Calculated properties

When the (001) surface of AgAuF4 (I4/mcm) (top layer a half layer of Ag, then 2 F) is calculated with r2SCAN, the outward relaxation of surface Ag atoms relative to the slab center is -0.49 angstrom.